{"formula": "Ca2AlGaO5", "sg": "Cm", "xc": "DFT (LDA)", "remark": "doubtful: it includes the strain energy of another functional's geometry", "mixing enthalpy with respect to Fmmm Ca2Al2O5 and Fmmm Ca2Ga2O5 [meV per atom]": 1.249}